Calculated properties

[DFT-r2SCAN] Mg5Zr [P4/mmm]: E_hull = 18 meV atom⁻¹, E_coh = 2.36 eV atom⁻¹, N(E_F) = 0.42 per eV per atom, bare electronic specific heat coefficient γ = 5.88 mJ/(mol K²), ρ = 2.64 g cm⁻³
[DFT-r2SCAN] tetragonal LaTc₂Si₂B [P4/mmm]: E_hull = 0.0 meV atom⁻¹, E_coh = 6.01 eV atom⁻¹, N(E_F) = 0.30 per eV per atom, bare electronic specific heat coefficient γ = 4.26 mJ/(mol K²), ρ = 6.89 g cm⁻³
[PBEsol+DMFT] Mg4CoCu3 [P4/mmm]: electronic specific-heat coefficient γ = 21.384 mJ/(mol K²)
[r2SCAN+rVV10] hexagonal AcNiSb [P6₃/mmc]: E_hull = 88 meV atom⁻¹, E_coh = 4.76 eV atom⁻¹, N(E_F) = 0.33 per eV per atom, bare electronic specific heat coefficient γ = 2.34 mJ/(mol K²), ρ = 8.89 g cm⁻³, ΔE_f with SOC = -0.911 eV atom⁻¹
[DFT-r2SCAN] tetragonal LiGa(SeO₃)₂ [I-42d]: S_vib at 50 K = 14 J/(mol K), S_vib at 100 K = 51 J/(mol K), S_vib at 200 K = 127 J/(mol K), S_vib at 298 K = 193 J/(mol K), S_vib at 600 K = 339 J/(mol K), S_vib at 1000 K = 459 J/(mol K)
[DFT-r2SCAN] Tb2CdGe2 [P4/mbm]: E_hull = 0.0 meV atom⁻¹, N(E_F) = 0.29 per eV per atom, bare electronic specific heat coefficient γ = 3.45 mJ/(mol K²), ρ = 8.53 g cm⁻³
[DFT-r2SCAN] LiB13C2 [Imma]: isochoric molar heat capacity at 50 K = 5 J/(mol K), isochoric molar heat capacity at 100 K = 26 J/(mol K), isochoric molar heat capacity at 200 K = 99 J/(mol K), isochoric molar heat capacity at 298 K = 179 J/(mol K), isochoric molar heat capacity at 600 K = 310 J/(mol K), isochoric molar heat capacity at 1000 K = 363 J/(mol K)
[PET-OMAD-S (machine-learned potential)] tetragonal LaNi₂P₂ [I4/mmm]: lowest Γ-point phonon frequency excluding acoustic modes (imaginary reported as negative) = 78.75 cm-1, coefficient of linear expansion at 300 K averaged over the three principal axes = 18.12 10⁻⁶/K, Grüneisen parameter at 300 K = 2.405, heat capacity C_p at 300 K = 119.50 J/(mol K), entropy at 298.15 K = 155.70 J/(mol K)
[DFT-r2SCAN] monoclinic V₂CoPt₈ [C2/m]: E_hull = 61 meV atom⁻¹, E_coh = 5.78 eV atom⁻¹, N(E_F) = 0.78 per eV per atom, bare electronic specific heat coefficient γ = 20.1 mJ/(mol K²), ρ = 17.75 g cm⁻³, ΔE_f with SOC = -0.354 eV atom⁻¹
[DFT-r2SCAN] orthorhombic HfVB₂ [Amm2]: E_hull = 94 meV atom⁻¹, E_coh = 6.63 eV atom⁻¹, N(E_F) = 0.36 per eV per atom, bare electronic specific heat coefficient γ = 3.40 mJ/(mol K²), ρ = 9.48 g cm⁻³, ΔE_f with SOC = -0.775 eV atom⁻¹
[DFT-r2SCAN] tetragonal BaMg₂RhIn [P4/mmm]: E_hull = 66 meV atom⁻¹, E_coh = 3.08 eV atom⁻¹, N(E_F) = 0.52 per eV per atom, bare electronic specific heat coefficient γ = 6.10 mJ/(mol K²), ρ = 4.97 g cm⁻³
[DFT-r2SCAN] YCoGe3 [I4mm]: E_hull = 31 meV atom⁻¹, E_coh = 4.57 eV atom⁻¹, N(E_F) = 0.30 per eV per atom, bare electronic specific heat coefficient γ = 3.55 mJ/(mol K²), ρ = 6.95 g cm⁻³
[DFT-r2SCAN] orthorhombic TaNb₁₄Ir [Cmmm]: E_hull = 15 meV atom⁻¹, E_coh = 6.68 eV atom⁻¹, N(E_F) = 1.13 per eV per atom, bare electronic specific heat coefficient γ = 42.7 mJ/(mol K²), ρ = 9.83 g cm⁻³, ΔE_f with SOC = -0.116 eV atom⁻¹
[DFT-r2SCAN] RbBF4 [Pnma]: S_vib at 50 K = 31.8 J/(mol K), S_vib at 100 K = 72.6 J/(mol K), S_vib at 200 K = 128.4 J/(mol K), S_vib at 298 K = 168.6 J/(mol K), S_vib at 600 K = 253.8 J/(mol K), S_vib at 1000 K = 324.6 J/(mol K)
[DFT-r2SCAN] orthorhombic PrAgAs₂ [Pnma]: E_hull = 0.0 meV atom⁻¹, N(E_F) = 0.12 per eV per atom, bare electronic specific heat coefficient γ = 1.12 mJ/(mol K²), ρ = 7.43 g cm⁻³
[r2SCAN+rVV10] monoclinic La₄PtPSe₂ [P2/m]: E_hull = 73 meV atom⁻¹, E_coh = 5.88 eV atom⁻¹, N(E_F) = 0.72 per eV per atom, bare electronic specific heat coefficient γ = 13.60 mJ/(mol K²), ρ = 6.96 g cm⁻³, ΔE_f with SOC = -1.870 eV atom⁻¹